Simulation summary

At the r²SCAN level, Cu9LaSi4 (space group I4/mcm, No. 140) shows an energy above hull of 0.0 meV/atom, a cohesive energy of 4.42 eV/atom, a states at Fermi level of 0.20 per eV per atom, an unenhanced Sommerfeld coefficient of 6.7 mJ/(mol K²) and a density of 7.29 g/cm³. At the PET-OMAD-S (machine-learned potential) level, Fe3Mn (space group Pm-3m, No. 221) shows a mean linear thermal expansion coefficient at 300 K of 10.56 10⁻⁶/K, a mean Grüneisen parameter at 300 K of 2.413, a heat capacity at constant pressure at 300 K of 93.12 J/(mol K) and an entropy at 298.15 K of 102.08 J/(mol K). According to PBEsol, quasi-harmonic to first order, at constant pressure, with the electrons' part, if any, Pt2NiMo3 (space group Pmma, No. 51) has a heat capacity at constant pressure at 300 K by PBEsol of 145.8 J/(mol K). According to r²SCAN, Al4Co5Mg (space group P4/mmm, No. 123) has an energy above hull of 65 meV/atom, a cohesive energy of 4.34 eV/atom, a states at Fermi level of 0.23 per eV per atom, an unenhanced Sommerfeld coefficient of 5.4 mJ/(mol K²) and a density of 6.05 g/cm³. At the r²SCAN level, Bi2Rh3As (space group Cmc21, No. 36) shows an energy above hull of 38 meV/atom, a cohesive energy of 4.29 eV/atom, a states at Fermi level of 0.51 per eV per atom, an unenhanced Sommerfeld coefficient of 7.20 mJ/(mol K²), a density of 11.61 g/cm³ and a formation energy with spin-orbit coupling of -0.287 eV/atom. At the PBEsol+DMFT level, MoHfS3Te (space group P3m1, No. 156) shows an electronic heat capacity coefficient γ of 7.014 mJ/(mol K²). According to r²SCAN, Y5GeS4 (space group I4/m, No. 87) has an energy above hull of 1 meV/atom, a cohesive energy of 5.71 eV/atom, a states at Fermi level of 0.34 per eV per atom, an unenhanced Sommerfeld coefficient of 8.1 mJ/(mol K²) and a density of 4.86 g/cm³. At the r²SCAN level, GaZr4N3 (space group P63/mmc) shows a vibrational entropy (50 K) of 10.4 J/(mol K), a vibrational entropy (100 K) of 44.8 J/(mol K), a vibrational entropy (200 K) of 119.2 J/(mol K), a vibrational entropy (298 K) of 180.0 J/(mol K), a vibrational entropy (600 K) of 304.8 J/(mol K) and a vibrational entropy (1000 K) of 403.2 J/(mol K). At the r²SCAN level, Pd7Mg4Si6 (space group Im-3m, No. 229) shows an energy above hull of 0.0 meV/atom, a cohesive energy of 4.34 eV/atom, a states at Fermi level of 0.20 per eV per atom, an unenhanced Sommerfeld coefficient of 8.0 mJ/(mol K²) and a density of 6.44 g/cm³. At the PBEsol+DMFT level, Pt4NbS6Se4 (space group P3m1, No. 156) shows an electronic heat capacity coefficient γ of 8.68 mJ/(mol K²). According to r²SCAN, TaBa2N3 (space group C2/c, No. 15) has a volume at 300 K of 20.51 Å³/atom, a density at 300 K of 6.72 g/cm³, a static bulk modulus of 65 GPa, a bulk modulus at 0 K of 64 GPa, a bulk modulus at 300 K of 62 GPa and a heat capacity at constant pressure at 300 K of 125.4 J/(mol K). According to r²SCAN, Fe4Zr3Ge4 (space group Immm, No. 71) has an energy above hull of 36 meV/atom, a cohesive energy of 5.14 eV/atom, a states at Fermi level of 0.49 per eV per atom, an unenhanced Sommerfeld coefficient of 12.6 mJ/(mol K²) and a density of 7.58 g/cm³. At the r²SCAN level, MgAuZn (space group P63/mmc) shows an energy above hull of 0.0 meV/atom, a cohesive energy of 2.62 eV/atom, a states at Fermi level of 0.26 per eV per atom, an unenhanced Sommerfeld coefficient of 1.86 mJ/(mol K²), a density of 9.35 g/cm³ and a formation energy with spin-orbit coupling of -0.431 eV/atom. According to r²SCAN, Cu11Sb3 with Pd on 2 of 22 Cu sites has a volume change on forming from the elements of -11.47 %, a heat of formation of 0.0230 eV/atom and an energy above competing phases of 0.0977 eV/atom. At the r²SCAN level, Ga3Ta4Ti2C3 (space group C2/c, No. 15) shows an energy above hull of 0.0 meV/atom, a cohesive energy of 6.76 eV/atom, a states at Fermi level of 0.29 per eV per atom, an unenhanced Sommerfeld coefficient of 8.2 mJ/(mol K²), a density of 10.58 g/cm³ and a formation energy with spin-orbit coupling of -0.713 eV/atom. According to r²SCAN, Pt5Ni6Mn (space group Cmmm, No. 65) has an energy above hull of 45 meV/atom, a cohesive energy of 5.15 eV/atom, a states at Fermi level of 1.02 per eV per atom, an unenhanced Sommerfeld coefficient of 28.8 mJ/(mol K²), a density of 14.72 g/cm³ and a formation energy with spin-orbit coupling of -0.180 eV/atom. At the PBEsol+DMFT level, a (110) slab of AlWTaTi (space group P4mm, No. 99) (thickness t = 4.6 Å) shows an electronic heat capacity coefficient γ of 9.556 mJ/(mol K²). At the r²SCAN level, low quartz (SiO2) (1.5 GPa) shows an entropy at 298.15 K of 40.68 J/(mol K). In experiments on SiO2 (c II, P3121) at ambient pressure, the standard entropy is 41.46 J/(mol K) (298.15 K, crystalline form stable below 848 K). At the r²SCAN level, AlTa3P6O24 (space group R3, No. 146) shows an isochoric heat capacity (50 K) of 85 J/(mol K), an isochoric heat capacity (100 K) of 211 J/(mol K), an isochoric heat capacity (200 K) of 411 J/(mol K), an isochoric heat capacity (298 K) of 537 J/(mol K), an isochoric heat capacity (600 K) of 721 J/(mol K) and an isochoric heat capacity (1000 K) of 796 J/(mol K). At the PBEsol+DMFT level, GaCr2C (space group C2/m, No. 12) shows an electronic heat capacity coefficient γ of 18.684 mJ/(mol K²). As measured, GaCr2C (Cr2AlC type, P63/mmc) has a Sommerfeld coefficient of 20.248 mJ/(mol K²) (specific heat). At the r²SCAN level, VSrTeO6 (space group P312, No. 149) shows a vibrational entropy (50 K) of 14.4 J/(mol K), a vibrational entropy (100 K) of 48.6 J/(mol K), a vibrational entropy (200 K) of 117.0 J/(mol K), a vibrational entropy (298 K) of 176.4 J/(mol K), a vibrational entropy (600 K) of 309.6 J/(mol K) and a vibrational entropy (1000 K) of 418.5 J/(mol K). At the r²SCAN level, Al2Th2C3 (space group Pnnm, No. 58) shows an energy above hull of 0.0 meV/atom, a cohesive energy of 6.44 eV/atom, a states at Fermi level of 0.06 per eV per atom, an unenhanced Sommerfeld coefficient of 0.98 mJ/(mol K²), a density of 8.32 g/cm³ and a formation energy with spin-orbit coupling of -0.458 eV/atom. According to r²SCAN, SrCa2SbN (space group P4/mmm) has a vibrational entropy (50 K) of 19.0 J/(mol K), a vibrational entropy (100 K) of 59.0 J/(mol K), a vibrational entropy (200 K) of 123.0 J/(mol K), a vibrational entropy (298 K) of 167.5 J/(mol K), a vibrational entropy (600 K) of 250.5 J/(mol K) and a vibrational entropy (1000 K) of 313.5 J/(mol K). At the PBEsol+DMFT level, Co3FeB4 (space group Pm, No. 6) shows an electronic heat capacity coefficient γ of 30.856 mJ/(mol K²).